Calculated properties

| Crystal | Symmetry | System | Theory | Remark | Result |
|---|---|---|---|---|---|
| HfPd₄Al₃ | R3̄m | Hf-site Nb, 1 out of 4 | GGA-PBEsol | - | DOS near EF (about ±0.4 eV) 0.498 states/eV per atom |
| Zn₃ScGaO₆ | R3m | - | r2SCAN meta-GGA | - | electron effective mass for density of states calculations 0.33 m₀; 300 K effective density of conduction-band states NC 4.7e+18 per cm³; ΔE to next CB 1.39 eV; effective mass of holes 2.2 m₀; hole density-of-states effective mass 4.2 m₀; VB effective density of states at 300 K 2.1e+20 per cm³ |
| Mg₃Rh₃Ge | R3̄m | - | r2SCAN meta-GGA | - | electric field gradient (EFG) Vzz at germanium nuclei 7.38 ×10²¹ V/m²; Ge-site field-gradient asymmetry parameter 0.00; Ge quadrupolar coupling magnitude 35.0 MHz; highest nuclear quadrupole resonance frequency of germanium 5.83 MHz |
| Cmce Ga(111) on P-3m1 CaMg2N2(0001) | - | - | r2SCAN+rVV10 | this method failed a lab check: work of separation | separation work 1.24 J/m^2 |